First-principles data

1. ZrSe<sub>2</sub>S (P2<sub>1</sub>/m, monoclinic): r2SCAN+rVV10 total spin moment 0.00 μB/formula unit
2. Sr<sub>2</sub>BiNiO<sub>6</sub> (I4/m, tetragonal): r2SCAN meta-GGA total spin moment 0.00 μB/formula unit
3. Zr7N8 (C2/m): r2SCAN+rVV10 total spin moment 0.00 μB/formula unit
4. FeCo<sub>2</sub>Pt (P4/mmm, tetragonal): WC total spin moment 6.29 μB/formula unit